[DFT (PBEsol)] Sr₂GeTe₃ (P-3m1, no. 164): unit cell volume (Z = 2) = 391.5 Å³, volume per atom = 32.63 Å³
[DFT (PBEsol)] LaRh₂SiP (I4mm, no. 107): unit cell volume = 167.0 Å³, number of formula units Z = 2
[PET-OMat-S (machine-learned potential)] HFeOSe (Pm) (remark: doubtful: it relaxed to a cell whose proportions differ from the given one's by over 8%): cell volume V (8 atoms) = 122.3 Å³
[HSE06 hybrid DFT] Hf₄RhAg (P4/mmm, no. 123): cell volume V (6 atoms) = 118.9 Å³, volume per atom = 19.81 Å³
[MACE-MPA-0 (machine-learned potential)] Lu₃Pb₇ (Cmmm, no. 65): cell volume (Z = 2) = 561.3 Å³
[DFT (PBEsol)] Ag₂AlGaO₄ (P2/m, no. 10): cell volume = 91.53 Å³, number of formula units Z = 1
[GFN1-xTB (tight binding)] In₄SbAs₃ (P-43m, no. 215): unit cell volume = 237.9 Å³, number of formula units Z = 1
[optB88-vdW] Ti₃F₆Br₄Cl₂ (C2/m, no. 12): unit cell volume (Z = 2) = 721.2 Å³
[DFT (PBEsol)] Ni₅Al₃ (Im-3m, no. 229): unit cell volume = 181.1 Å³, number of formula units Z = 2
[r2SCAN+U] Mg₄NiMn₂FeO₈ (I4/mmm, no. 139): conventional cell volume (Z = 2) = 315.8 Å³
[r2SCAN meta-GGA] AlBN2 (P21): unit-cell volume = 745.6 Å³, number of formula units Z = 20
[r2SCAN meta-GGA] BiNi3S2 (I4/mmm): unit cell volume = 195.5 Å³, number of atoms in the cell = 12
[r2SCAN meta-GGA] NaCa₄B₃N₆ (Im-3m, no. 229): unit cell volume (28 atoms) = 376.3 Å³
[BLYP] TaNb₆Pd (Pm-3, no. 200): unit cell volume (Z = 1) = 149.9 Å³, volume per atom = 18.73 Å³
[DFT (PBEsol)] Mn₂Ir (C2/m, no. 12): cell volume V = 139.7 Å³, number of formula units Z = 4
[DFT-LDA] HfTa₂C₃ (Immm, no. 71): unit-cell volume = 133.0 Å³, number of atoms in the cell = 12, volume per atom = 11.08 Å³